{"compound": "CaPd5Si", "space_group": "P4/mmm", "method": "r²SCAN", "volume of the unit cell (7 atoms) [Å³]": 114.1}
{"compound": "cadmium dihydroxide", "space_group": "Pmn21", "method": "r2SCAN+D4", "volume of the unit cell [Å³]": 97.00, "number of atoms in the cell": 10, "volume per atom [Å³]": 9.700}
{"compound": "Nb2Ru", "space_group": "P-3m1", "method": "r²SCAN", "volume of the unit cell (6 atoms) [Å³]": 98.13}
{"compound": "zinc hexafluorostannate", "space_group": "R-3", "method": "r²SCAN", "volume of the unit cell (hexagonal axes, 24 atoms) [Å³]": 319.0, "volume per atom [Å³]": 13.29}
{"compound": "RbMnBiCl6", "space_group": "P312", "method": "PET-OMat-S (machine-learned potential)", "volume of the unit cell [Å³]": 303.4, "number of formula units Z": 1}
{"compound": "CsClF6", "space_group": "R-3", "method": "r²SCAN", "volume of the unit cell (hexagonal axes) [Å³]": 404.9, "number of formula units Z": 3}
{"compound": "CsTlGeF6", "space_group": "P312", "method": "r²SCAN", "volume of the unit cell [Å³]": 195.5, "number of atoms in the cell": 9, "volume per atom [Å³]": 21.72}
{"compound": "Y2Ru2O7", "space_group": "Fd-3m", "method": "PET-OMat-S (machine-learned potential)", "volume of the unit cell (Z = 8) [Å³]": 1064}
{"compound": "Pt2Ni2AgRu3", "space_group": "I4mm", "method": "HISS", "volume of the unit cell [Å³]": 213.0, "number of formula units Z": 2, "volume per atom [Å³]": 13.31}
{"compound": "CsLaMo2O8", "space_group": "P-3m1", "method": "BEEF-vdW", "volume of the unit cell [Å³]": 290.1, "number of formula units Z": 1}
{"compound": "LaScPt2Si2", "space_group": "P-3m1", "method": "r²SCAN", "volume of the unit cell [Å³]": 115.4, "number of atoms in the cell": 6}
{"compound": "RbTlBr3", "space_group": "C2/m", "method": "r2SCAN+rVV10", "volume of the unit cell [Å³]": 757.0, "number of formula units Z": 4, "volume per atom [Å³]": 37.85}
{"compound": "ZrSi5N8", "space_group": "Pm", "method": "GFN1-xTB (tight binding)", "volume of the unit cell [Å³]": 168.2, "number of atoms in the cell": 14}
{"compound": "CdZnSe2", "space_group": "P-4m2", "method": "PET-OMat-S (machine-learned potential)", "volume of the unit cell [Å³]": 106.5, "number of atoms in the cell": 4, "volume per atom [Å³]": 26.63}
{"compound": "Y2Cu2O5", "space_group": "Pna21", "method": "r²SCAN", "volume of the unit cell [Å³]": 472.0, "number of atoms in the cell": 36}
{"compound": "In5AlP4As2", "space_group": "P3m1", "method": "GFN1-xTB (tight binding)", "volume of the unit cell (Z = 1) [Å³]": 309.9}